According to r2SCAN meta-GGA, Ga₅Ba₂Ge₃ (Ibam) has a bare plasma frequency ωpl of 4.38 eV, a √⟨v_F²⟩ of 7.61 ×10⁵ m/s, a resistivity–mean free path product (ρλ) of 21.0 ×10⁻¹⁶ Ω m², a minimum unscreened plasma frequency of 1.83 eV, an ωp,max of 5.30 eV and a ρ0λ along the best axis of 14.2 ×10⁻¹⁶ Ω m². According to r2SCAN meta-GGA, Co₃Fe (P4/mmm) has a bare plasma frequency ωpl of 7.04 eV, a √⟨v_F²⟩ of 5.77 ×10⁵ m/s, a resistivity–mean free path product (ρλ) of 7.66 ×10⁻¹⁶ Ω m², a minimum unscreened plasma frequency of 6.70 eV, an ωp,max of 7.21 eV and a ρ0λ along the best axis of 6.88 ×10⁻¹⁶ Ω m². According to r2SCAN meta-GGA, SnAgPt₂ (P4/mmm) has a bare plasma frequency ωpl of 6.19 eV, a √⟨v_F²⟩ of 8.96 ×10⁵ m/s, a resistivity–mean free path product (ρλ) of 11.9 ×10⁻¹⁶ Ω m², a minimum unscreened plasma frequency of 5.25 eV, an ωp,max of 7.74 eV and a ρ0λ along the best axis of 7.61 ×10⁻¹⁶ Ω m². At the r2SCAN meta-GGA level, ordered SnAs₀.₅P₀.₅ (R3̄m) shows a bare plasma frequency ωpl of 8.46 eV, a √⟨v_F²⟩ of 14.2 ×10⁵ m/s, a resistivity–mean free path product (ρλ) of 9.88 ×10⁻¹⁶ Ω m², a minimum unscreened plasma frequency of 8.39 eV, an ωp,max of 8.49 eV and a ρ0λ along the best axis of 9.85 ×10⁻¹⁶ Ω m². At the r2SCAN meta-GGA level, WTa₃Zr₂ (R3̄m) shows a bare plasma frequency ωpl of 3.81 eV, a √⟨v_F²⟩ of 2.72 ×10⁵ m/s, a resistivity–mean free path product (ρλ) of 10.0 ×10⁻¹⁶ Ω m², a minimum unscreened plasma frequency of 3.79 eV, an ωp,max of 3.86 eV and a ρ0λ along the best axis of 9.30 ×10⁻¹⁶ Ω m². At the r2SCAN meta-GGA level, BaY₃B₄O₁₂ (R32) shows a bare plasma frequency ωpl of 0.74 eV, a √⟨v_F²⟩ of 0.72 ×10⁵ m/s, a resistivity–mean free path product (ρλ) of 69.7 ×10⁻¹⁶ Ω m², a minimum unscreened plasma frequency of 0.56 eV, an ωp,max of 0.82 eV and a ρ0λ along the best axis of 60.5 ×10⁻¹⁶ Ω m². At the r2SCAN+rVV10 level, K2CeU2S6 (C2/m) shows a bare plasma frequency ωpl of 0.31 eV, a √⟨v_F²⟩ of 0.86 ×10⁵ m/s, a resistivity–mean free path product (ρλ) of 508 ×10⁻¹⁶ Ω m², a minimum unscreened plasma frequency of 0.04 eV, an ωp,max of 0.43 eV and a ρ0λ along the best axis of 264 ×10⁻¹⁶ Ω m². At the r2SCAN meta-GGA level, Au₃Rb₉O₂ (P3̄m1) shows a bare plasma frequency ωpl of 1.85 eV, a √⟨v_F²⟩ of 3.74 ×10⁵ m/s, a resistivity–mean free path product (ρλ) of 55.7 ×10⁻¹⁶ Ω m², a minimum unscreened plasma frequency of 1.56 eV, an ωp,max of 1.97 eV and a ρ0λ along the best axis of 50.3 ×10⁻¹⁶ Ω m². According to r2SCAN meta-GGA, GaIn₂Ca (P4/mmm) has a bare plasma frequency ωpl of 7.45 eV, a √⟨v_F²⟩ of 11.4 ×10⁵ m/s, a resistivity–mean free path product (ρλ) of 10.4 ×10⁻¹⁶ Ω m², a minimum unscreened plasma frequency of 7.35 eV, an ωp,max of 7.64 eV and a ρ0λ along the best axis of 9.85 ×10⁻¹⁶ Ω m². At the r2SCAN+rVV10 level, PtSrSb (P6₃/mmc) shows a bare plasma frequency ωpl of 4.67 eV, a √⟨v_F²⟩ of 6.49 ×10⁵ m/s, a resistivity–mean free path product (ρλ) of 16.7 ×10⁻¹⁶ Ω m², a minimum unscreened plasma frequency of 1.89 eV, an ωp,max of 5.56 eV and a ρ0λ along the best axis of 12.5 ×10⁻¹⁶ Ω m². At the r2SCAN meta-GGA level, Mg16InAl12 (Cm) shows a bare plasma frequency ωpl of 4.08 eV, a √⟨v_F²⟩ of 6.14 ×10⁵ m/s, a resistivity–mean free path product (ρλ) of 20.2 ×10⁻¹⁶ Ω m², a minimum unscreened plasma frequency of 3.96 eV, an ωp,max of 4.18 eV and a ρ0λ along the best axis of 19.4 ×10⁻¹⁶ Ω m². At the r2SCAN meta-GGA level, Ga₂RhCr (Fm3̄m) shows a bare plasma frequency ωpl of 4.31 eV, a √⟨v_F²⟩ of 4.50 ×10⁵ m/s, a resistivity–mean free path product (ρλ) of 15.9 ×10⁻¹⁶ Ω m² and a degree of spin polarization of the current of 16 %. According to r2SCAN+rVV10, In₂Cs₃I₇ (I4/mmm) has a bare plasma frequency ωpl of 2.34 eV, a √⟨v_F²⟩ of 7.95 ×10⁵ m/s, a resistivity–mean free path product (ρλ) of 72.1 ×10⁻¹⁶ Ω m², a minimum unscreened plasma frequency of 0.16 eV, an ωp,max of 2.86 eV and a ρ0λ along the best axis of 48.2 ×10⁻¹⁶ Ω m². According to r2SCAN meta-GGA, Ba6Ag5Sn (Immm) has a bare plasma frequency ωpl of 2.76 eV, a √⟨v_F²⟩ of 3.69 ×10⁵ m/s, a resistivity–mean free path product (ρλ) of 25.6 ×10⁻¹⁶ Ω m², a minimum unscreened plasma frequency of 2.44 eV, an ωp,max of 3.06 eV and a ρ0λ along the best axis of 21.5 ×10⁻¹⁶ Ω m². According to r2SCAN meta-GGA, ordered Ta₂.₅Nb₂.₅Mo (C2/m) has a bare plasma frequency ωpl of 5.98 eV, a √⟨v_F²⟩ of 4.58 ×10⁵ m/s, a resistivity–mean free path product (ρλ) of 6.94 ×10⁻¹⁶ Ω m², a minimum unscreened plasma frequency of 5.91 eV, an ωp,max of 6.09 eV and a ρ0λ along the best axis of 6.73 ×10⁻¹⁶ Ω m². At the r2SCAN meta-GGA level, Hf5ZrAl3 (P63/mcm) shows a bare plasma frequency ωpl of 3.60 eV, a √⟨v_F²⟩ of 3.57 ×10⁵ m/s, a resistivity–mean free path product (ρλ) of 14.0 ×10⁻¹⁶ Ω m², a minimum unscreened plasma frequency of 3.13 eV, an ωp,max of 4.40 eV and a ρ0λ along the best axis of 10.1 ×10⁻¹⁶ Ω m². According to r2SCAN meta-GGA, TiPd3Au (P-1) has a bare plasma frequency ωpl of 2.92 eV, a √⟨v_F²⟩ of 3.37 ×10⁵ m/s, a resistivity–mean free path product (ρλ) of 21.5 ×10⁻¹⁶ Ω m², a minimum unscreened plasma frequency of 2.49 eV, an ωp,max of 3.54 eV and a ρ0λ along the best axis of 16.4 ×10⁻¹⁶ Ω m². According to r2SCAN meta-GGA, GaCo₄Mn₁₅ (P4/mmm) has a bare plasma frequency ωpl of 3.24 eV, a √⟨v_F²⟩ of 2.68 ×10⁵ m/s, a resistivity–mean free path product (ρλ) of 13.9 ×10⁻¹⁶ Ω m², a minimum unscreened plasma frequency of 2.46 eV, an ωp,max of 3.56 eV and a ρ0λ along the best axis of 11.5 ×10⁻¹⁶ Ω m². At the r2SCAN meta-GGA level, SnCo₂Y₂ (Cmmm) shows a bare plasma frequency ωpl of 3.09 eV, a √⟨v_F²⟩ of 4.69 ×10⁵ m/s, a resistivity–mean free path product (ρλ) of 25.5 ×10⁻¹⁶ Ω m², a minimum unscreened plasma frequency of 1.78 eV, an ωp,max of 4.12 eV and a ρ0λ along the best axis of 15.6 ×10⁻¹⁶ Ω m². At the r2SCAN meta-GGA level, Y3Zr3NiTe2 (P-62m) shows a bare plasma frequency ωpl of 2.46 eV, a √⟨v_F²⟩ of 2.93 ×10⁵ m/s, a resistivity–mean free path product (ρλ) of 24.2 ×10⁻¹⁶ Ω m², a minimum unscreened plasma frequency of 1.68 eV, an ωp,max of 3.54 eV and a ρ0λ along the best axis of 11.6 ×10⁻¹⁶ Ω m². At the r2SCAN meta-GGA level, ZnPd₂Y₆ (Immm) shows a bare plasma frequency ωpl of 1.63 eV, a √⟨v_F²⟩ of 1.58 ×10⁵ m/s, a resistivity–mean free path product (ρλ) of 32.3 ×10⁻¹⁶ Ω m², a minimum unscreened plasma frequency of 1.41 eV, an ωp,max of 1.88 eV and a ρ0λ along the best axis of 26.8 ×10⁻¹⁶ Ω m². According to r2SCAN meta-GGA, Ta3Co3C (Fd-3m) has a bare plasma frequency ωpl of 2.57 eV, a √⟨v_F²⟩ of 1.84 ×10⁵ m/s, a resistivity–mean free path product (ρλ) of 15.5 ×10⁻¹⁶ Ω m² and a degree of spin polarization of the current of 39 %. According to r2SCAN+rVV10, RuLa₃I₃ (P2₁/m) has a bare plasma frequency ωpl of 0.78 eV, a √⟨v_F²⟩ of 2.59 ×10⁵ m/s, a resistivity–mean free path product (ρλ) of 238 ×10⁻¹⁶ Ω m², a minimum unscreened plasma frequency of 0.25 eV, an ωp,max of 1.30 eV and a ρ0λ along the best axis of 89.8 ×10⁻¹⁶ Ω m². According to r2SCAN meta-GGA, InNb₄B₂P (P6̄m2) has a bare plasma frequency ωpl of 2.10 eV, a √⟨v_F²⟩ of 3.35 ×10⁵ m/s, a resistivity–mean free path product (ρλ) of 43.8 ×10⁻¹⁶ Ω m², a minimum unscreened plasma frequency of 2.01 eV, an ωp,max of 2.14 eV and a ρ0λ along the best axis of 39.8 ×10⁻¹⁶ Ω m².